Simulation summary

LaYSe3 in Pnma, orthorhombic / r2SCAN+rVV10 / bulk modulus K 71 GPa
ZrRhSb in F-43m, cubic, free carriers (electrons) / HSE06+SOC / maximum S²σ/τ at 300 K 19 ×10¹⁰ W/(m K² s) / maximum S²σ/τ at 600 K 54 ×10¹⁰ W/(m K² s) / maximum S²σ/τ at 900 K 92 ×10¹⁰ W/(m K² s)
Heusler YPd2Bi / r2SCAN+SOC (remark: The undoped crystal's own electrons and holes change the coefficient by 10 μV/K or more up to 10²¹ per cm³ at 300 K, up to 10²¹ at 600 K and up to 10²¹ at 900 K, and the second set's often at heavier doping and lower temperature too. Those values hang on the overlap, and on giving electrons and holes the same relaxation time. HSE06 gives these bands no gap) / undoped thermopower S at 300 K with relaxation time inversely proportional to the DOS -2 μV K⁻¹ / undoped thermopower S at 600 K with relaxation time inversely proportional to the DOS -2 μV K⁻¹ / undoped thermopower S at 900 K with relaxation time inversely proportional to the DOS -6 μV K⁻¹
TmAsSe in Pnma, orthorhombic / r2SCAN / ε2 at 0.5 eV excluding the intraband (Drude) term 22 / ε2 at 0.75 eV excluding the intraband (Drude) term 27 / ε2 at 1 eV excluding the intraband (Drude) term 18 / ε2 at 1.25 eV excluding the intraband (Drude) term 24 / ε2 at 1.5 eV excluding the intraband (Drude) term 19 / ε2 at 2 eV excluding the intraband (Drude) term 13
Ti5Co4Ga in P4/mmm, tetragonal / r2SCAN (remark: metallic, and in good metals electrons carry most of the heat) / ratio of bulk to shear moduli (K/G) 1.91 / longitudinal sound velocity 6.30 km s⁻¹ / shear wave velocity 3.49 km s⁻¹ / mean sound velocity vm 3.89 km s⁻¹ / Debye temperature (ΘD) 483 K / lower limit of lattice thermal conductivity 1.3 W m⁻¹ K⁻¹
Mg2MnO2(BO3) in Pbam, orthorhombic / HSE06 / high-frequency dielectric constant 3.45 / refraction index 1.86 / birefringence δ 0.192 / optical reflectivity at photon energies below Eg 0.090 / electronic dipole polarizability 9.16 Å³ per formula unit [measured: refractive index 1.86 (fredrikssonite, at 589 nm, middle principal value)]
perovskite LaZrO2N, T/K = 300 / r2SCAN / upper cut-off frequency enclosing 50% of the integrated spectral thermal conductivity κ(ω) for 100 nm grains 85 1/cm / upper cut-off frequency enclosing 90% of the integrated spectral thermal conductivity κ(ω) for 100 nm grains 341 1/cm
V4N3 in I4/mmm, tetragonal / r2SCAN+SOC / density of states within about 0.2 eV of the Fermi energy 0.577 states/eV per atom
C22H28MnN4O6 in P-1 / r2SCAN+rVV10 / valence band effective density of states Nv at 300 K 1.1e+21 cm^-3 / E(VB) − E(VB−1) in the spin channel of the valence-band maximum 0.20 eV / energy distance to the opposite-spin VBM 1.88 eV
Mg2Al2Te2Se3 in P-3m1 / r2SCAN+rVV10 / maximum phonon frequency 469 1/cm / phonon band centre 178 1/cm / Debye temperature from the mean lattice vibrational frequency 342 K / largest phonon DOS gap 77 1/cm / zero-point vibrational energy 33.1 meV/atom / mass-specific isochoric heat capacity at 298 K 0.349 J g⁻¹ K⁻¹
TiPd5Cu2 in I4/mmm, tetragonal / r2SCAN / ε2 at 3 eV excluding the intraband (Drude) term 14 / ε2 at 5 eV excluding the intraband (Drude) term 5.4
Sr6AlFeO2 in Fm-3m, cubic / PBEsol (remark: doubtful: the cell and its end members may not have kept one structure) / ΔH_mix relative to Sr3AlO (Pm-3m) and Sr3FeO (Pm-3m) 5.350 meV/atom